Computed values

Calculations on Be<sub>3</sub>Cd<sub>2</sub>O<sub>5</sub> (I-4m2, no. 119) with hybrid DFT (HSE06) yield an electron effective mass of 0.37 mₑ.

Calculations on the Tc(10-11)/Cu<sub>3</sub>PSe<sub>4</sub>(010) interface with r2SCAN+rVV10 (remark: this method failed a lab check: work of separation) yield a work of separation of 3.27 J m⁻².

Calculations on conduction-band electrons in Re<sub>2</sub>MgSr<sub>4</sub>O<sub>12</sub> (R-3m, no. 166) with HSE06+SOC yield a 600 K Seebeck coefficient when doped to 1e+18 carriers per cubic centimeter of -774 μV/K, a 600 K Seebeck coefficient when doped to 1e+19 carriers per cubic centimeter of -575 μV/K, a 600 K Seebeck coefficient when doped to 1e+20 carriers per cubic centimeter of -377 μV/K and a 600 K Seebeck coefficient when doped to 1e+21 carriers per cubic centimeter of -180 μV/K.

Calculations on ordered Cu<sub>3</sub>In<sub>0.5</sub>Ga<sub>0.5</sub> (P-6m2, no. 187) with SCAN+rVV10 yield an atomic volume of 12.6 A^3/atom.

With hybrid DFT (HSE06), we obtain for Cu<sub>2</sub>SrBaO<sub>4</sub> (Amm2, no. 38) a maximum absolute site-projected moment within Cu spheres of 0.66 Bohr magnetons.

With r2SCAN+rVV10, we obtain for Se-Si-S-Ge glass (26 at.% Si, 13 at.% S and 5 at.% Ge, balance Se) (remark: a learned potential made the glass) a mean Born effective charge (BEC) on germanium atoms of 2.25 e, a mean Born effective charge (BEC) on sulfur atoms of -1.38 e, a mean Born effective charge (BEC) on selenium atoms of -0.95 e and a mean Born effective charge (BEC) on silicon atoms of 2.31 e.

Calculations on a-(Al2O3)0.391(HfO2)0.377(SiO2)0.174(La2O3)0.058 with r2SCAN+rVV10 (remark: a learned potential made the glass) yield a harmonic c<sub>V</sub> at 100 K of 0.162 J/g·K, a harmonic c<sub>V</sub> at 150 K of 0.255 J/g·K, a harmonic c<sub>V</sub> at 200 K of 0.334 J/g·K, a harmonic c<sub>V</sub> at 250 K of 0.397 J/g·K, a harmonic c<sub>V</sub> at room temperature of 0.446 J/g·K and a harmonic c<sub>V</sub> at 400 K of 0.514 J/g·K.

Calculations on Sr<sub>4</sub>As<sub>2</sub>Te (Fd-3m, no. 227) with r2SCAN+rVV10 yield an average Bader volume of Sr of 24.2 Å^3, an average Bader volume of As of 55.8 Å^3 and an average Bader volume of Te of 79.0 Å^3.